- Sc3PdZn2 [P-3m1]: DFT-r2SCAN plasma frequency 4.55 eV, v_F,rms 4.84 ×10⁵ m/s, ρλ 12.0 ×10⁻¹⁶ Ω m², minimum plasma frequency 4.11 eV, maximum plasma frequency 4.76 eV, resistivity–mean free path product along the best axis 11.1 ×10⁻¹⁶ Ω m²
- KRhCdH6 [P312]: DFT-r2SCAN V_zz(Cd) 20.0 ×10²¹ V/m², EFG asymmetry (Cd) 0.00, V_zz(H) 1.11 ×10²¹ V/m², EFG asymmetry (H) 0.31, H quadrupolar coupling magnitude 0.077 MHz, highest H NQR frequency 0.063 MHz
- La2Ni4GaSb3 [P-4m2]: DFT-r2SCAN formation energy from the elements -0.8 eV/atom
- c-Si: vdW-DF-cx v_L 8.71 km s⁻¹, shear wave velocity 5.18 km s⁻¹, Debye temperature θ_D 624 K; vs experimental value: longitudinal speed of sound 9 km/s (293 K), transverse speed of sound 5.41 km/s, Debye temperature 640 K (bulk value)